r2SCAN meta-GGA predicts that SnAl5Sr2Ba3 (P-6m2, hexagonal) has an E_above_hull of 45 meV per atom, an E_coh per atom of 3.21 eV per atom, a N(E_F) of 0.41 per eV per atom, an unenhanced Sommerfeld coefficient γ of 10.7 mJ/(mol K²), a crystal density of 4.04 g/cm3 and a DFT+SOC formation energy of -0.399 eV per atom.
r2SCAN meta-GGA gives Sr2Ir2Al (Immm) an E_above_hull of 57 meV per atom, an E_coh per atom of 4.80 eV per atom, a N(E_F) of 0.37 per eV per atom, an unenhanced Sommerfeld coefficient γ of 4.40 mJ/(mol K²), a crystal density of 8.57 g/cm3 and a DFT+SOC formation energy of -0.499 eV per atom.